Al5Rh2 (P6_3/mmc) was studied in r²SCAN, where its a-axis plasma energy equals 2.7 eV and its c-axis plasma frequency equals 2.1 eV.
LaP2Rh2 (P4/nmm) was studied in r²SCAN, where its free-carrier plasma frequency equals 3.3 eV, its rms electron speed at E_F equals 0.38 ×10⁶ m/s, its ω_log equals 20 meV, its λ-weighted rms phonon frequency √⟨ω²⟩ equals 24 meV, its λ⟨ω²⟩ equals 280 meV² and its energy below which phonons contribute 50% of the EPC constant λ equals 18 meV.